Calculated properties

laurionite-type barium hydroxide iodide by r2SCAN+rVV10 and r2SCAN => Fröhlich α (electrons) 3.23, conduction-band polaron binding energy 83 meV, electron polaron effective mass 1.3 m_e, Fröhlich electron-phonon coupling parameter for holes 5.45, mean energy of the longitudinal polar phonons 25 meV
RhSbAs (P2_1/c), Te on the As site, in the growth that favours it most by r2SCAN with HSE06 band edges (remark: further charges may be stable) => E_form at the VBM (q = +1) 0.12 eV, E_form at the VBM (q = 0) 0.70 eV